Crystal; Symmetry; System; Functional; Remark; Result
YRh2Ga5; Immm; -; r2SCAN; -; "average atomic basin volume of yttrium from Bader analysis 16.8 Å3; average atomic basin volume of rhodium from Bader analysis 20.8 Å3; average atomic basin volume of gallium from Bader analysis 16.0 Å3"
hexagonal Ba2PdAl3; P6_3/mmc, No. 194; -; r2SCAN; -; "free-carrier plasma energy without interband screening 3.63 eV; smallest principal Drude plasma energy ħω_p 3.52 eV; lowest plasmon energy 10.73 eV; solar absorptance of an opaque sample 45 %; VLT (10 nm film) 28 %; hyperbolic bandwidth 0.00 eV"
monoclinic Ca3TaO4; P2/c, No. 13; -; HSE06; -; lowest zone-center optical phonon frequency (negative if imaginary) -115.8 1/cm
pyroxmangite (manganese metasilicate); -; (100) slab, O (out of MnO3) termination above Mn (out of MnO), O (out of MnO), MnO2 (out of MnO3) and Si; r²SCAN+U; -; theoretical E_gap at the surface 2.46 eV
trigonal CaEu3Nb2O9; P-3m1, No. 164; -; r2SCAN; -; conduction-band effective mass 0.98 m_0
tetragonal BaSe2S; P-42_1m, No. 113; -; r²SCAN+SOC; -; "spin-orbit-induced spin splitting in the valence band 0.00 meV; linear spin-splitting coefficient for holes 0.05 eV Å; spin-splitting energy ΔE (CB) 0.00 meV"
V2O3F; Amm2; -; r²SCAN+U shifted to the HSE06 gap; -; "theoretical optical absorption onset relative to Eg 0.18 eV; optical absorption edge at 10 μm⁻¹ (direct transitions only) 2.15 eV; optical absorption coefficient for vertical transitions at a wavelength of 589 nm 2.2 per μm; maximum theoretical PV efficiency for a 0.5-micrometer-thick absorber (direct absorption only) 18.5 %"
tetragonal ZrTi2Nb4In; P4mm, No. 99; -; r²SCAN+rVV10; -; bulk modulus B0 128 GPa
monoclinic ordered HfSe1.25S0.75; Pm, No. 6; Pm order with 50% unlike pairs; HSE06+D3; -; "theoretical smallest direct gap 1.198 eV; configurational energy relative to the ordered Pm structure containing 54% unlike pairs 0.347 meV/atom"
rhombohedral titanic sulfate (Ti(SO4)2); R3, No. 146; -; r2SCAN; -; "in-plane (ab) electron effective mass 16 m_0; electron effective mass along c 13 m_0"
rhombohedral Y8BTe3Se3; R-3m, No. 166; -; r²SCAN+rVV10; -; density of states at the Fermi level with spin-orbit coupling 0.53 per eV per atom
monoclinic Ba2CuNiO4; C2/m, No. 12; -3% biaxial strain in the (001) plane, other dimensions held; r2SCAN; -; lowest zone-center optical phonon frequency (negative if imaginary) 60.95 1/cm
tetragonal Mn3FeIr12; P4/mmm, No. 123; -; r2SCAN; -; N(EF) 0.89 per eV per atom
orthorhombic PbCuO2Cl; Cmcm, No. 63; -; r²SCAN+SOC; -; "spin-orbit-induced spin splitting in the valence band 0.00 meV; linear spin-splitting coefficient for holes 0.00 eV Å; spin-splitting energy ΔE (CB) 0.00 meV; spin-splitting parameter α of the conduction band 0.00 eV Å"
Bi2O3 (010) covered by LiZn (111); -; -; r²SCAN+rVV10; -; "shortest film–substrate distance 1.84 Å; interface dipole -1.05 eV"
monoclinic LiPb2YSe4; P2/m, No. 10; -; r²SCAN+rVV10; -; "hull distance 53 meV/atom; cohesive energy per atom 4.14 eV/atom; ρ 6.60 g cm⁻³; heat of formation with spin-orbit effects included -1.205 eV/atom"
orthorhombic BaCoO2Br; Cmcm, No. 63; -; r²SCAN+U; -; "number of 5p electrons per barium atom in filled states 5.9; occupied Ba 5p band center relative to the valence band maximum -10.81 eV; number of 3d electrons per cobalt atom in filled states 7.0; occupied Co 3d band center relative to the valence band maximum -3.29 eV; number of 2p electrons per oxygen atom in filled states 5.1; occupied O 2p band center relative to the valence band maximum -2.47 eV"
monoclinic C6H7NS3; P2_1/m, No. 11; -; SG4; doubtful; harmonic average of the effective mass of holes over crystal directions 1.894 m_0
cubic ordered TlCd0.5Zn0.5F3; Fm-3m, No. 225; -; r2SCAN; -; lowest zone-center optical phonon frequency (negative if imaginary) 41.03 1/cm
gamma-ferric oxyhydroxide; Cmc2_1, No. 36; -; r²SCAN+U+rVV10; -; "rms displacement of H along the a axis at 298 K 0.147 Å; rms vibrational amplitude of H in the b direction at 298 K 0.133 Å; rms thermal displacement of H atoms parallel to c at 298 K 0.134 Å"
trigonal SrLaPd2As2; P-3m1, No. 164; Sr-site Na (Na(Sr)), 1 in 4; BLYP; doubtful; N(E) within ~0.4 eV of EF 0.375 states/eV per atom
tetragonal NiIr3; P4/mmm, No. 123; -; r2SCAN; -; "shear modulus 194 GPa; E-modulus 484 GPa; transverse contraction ratio 0.25; ρ 19.8 g cm⁻³; bulk modulus (K) 322 GPa; universal anisotropy factor AU 0.38"
rhombohedral ScNiF6; R-3, No. 148; at 1.5 GPa; r2SCAN; -; mean atomic volume 12.2 Å3/atom
orthorhombic YNiPb; Pnma, No. 62; -; r2SCAN; -; "vibrational free energy at 50 K 21 meV/atom; vibrational free energy at 100 K 15 meV/atom; vibrational free energy at 200 K -11 meV/atom; vibrational free energy at 298 K -48 meV/atom; vibrational free energy at 600 K -207 meV/atom; vibrational free energy at 1000 K -478 meV/atom"